{"formula": "RhCo2Pt", "sg": "P4/mmm", "case": "neutral hydrogen interstitial defect (H_i), relative to the pure elements, supercell of 32 atoms", "xc": "PBEsol", "defect formation energy [eV]": 0.14}
{"formula": "stannite-type Cu2MnGeSe4", "case": "neutral lithium interstitial defect (Li_i), relative to the pure elements, supercell of 32 atoms", "xc": "optPBE-vdW", "remark": "doubtful: it includes the strain energy of another functional's geometry", "defect formation energy [eV]": -0.91}
{"formula": "WIr7", "sg": "Fm-3m", "case": "neutral iridium monovacancy (V_Ir) (next to 10 Ir and 2 W), 32-atom supercell, Ir-rich conditions", "xc": "OFR2", "remark": "doubtful: it includes the strain energy of another functional's geometry", "defect formation energy [eV]": 2.54}
{"formula": "thiospinel Ni2CoS4", "sg": "Fd-3m", "case": "neutral nickel monovacancy (V_Ni), μ_Ni at the Ni-rich limit", "xc": "r2SCAN", "defect formation energy [eV]": 2.92}
{"formula": "Sr3Mg9Zn2", "sg": "Immm", "case": "neutral Mg-on-Zn antisite, 42-atom cell, from the pure elements", "xc": "HSE06", "remark": "doubtful: it includes the strain energy of another functional's geometry", "defect formation energy [eV]": 0.28}
{"formula": "ZnAl2Se4", "sg": "P-42m", "case": "neutral Al vacancy, 56-atom cell, from the pure elements", "xc": "PBEsol", "defect formation energy [eV]": 4.01}
{"formula": "LiCuIn2S4", "sg": "I-4", "case": "neutral antisite indium on the copper sublattice (In_Cu), relative to the pure elements, supercell of 40 atoms", "xc": "r2SCAN+SOC", "remark": "doubtful: it includes the strain energy of another functional's geometry", "defect formation energy [eV]": 1.66}
{"formula": "MoSi2O6", "sg": "C2/c", "case": "neutral copper interstitial defect (Cu_i), relative to the pure elements, supercell of 36 atoms", "xc": "PBEsol", "defect formation energy [eV]": 1.48}
{"formula": "SrCaTi2O6", "sg": "I-42m", "case": "neutral antisite strontium on the calcium sublattice (Sr_Ca), relative to the pure elements, supercell of 40 atoms", "xc": "r2SCAN", "defect formation energy [eV]": -0.11}
{"formula": "LiScTiO4", "sg": "P4122", "case": "neutral oxygen monovacancy (V_O), μ_O at the O-rich limit", "xc": "r2SCAN", "defect formation energy [eV]": 6.65}
{"formula": "Mg2HgS3", "sg": "Fdd2", "case": "neutral magnesium monovacancy (V_Mg), 8a site (0, 0, 0), Mg-rich conditions", "xc": "r2SCAN", "defect formation energy [eV]": 5.43}
{"formula": "Al5NP4", "sg": "I-4", "case": "neutral antisite phosphorus on the aluminum sublattice (P_Al) (next to 4 P), relative to the pure elements, supercell of 30 atoms", "xc": "TPSS", "remark": "doubtful: it includes the strain energy of another functional's geometry", "defect formation energy [eV]": 3.10}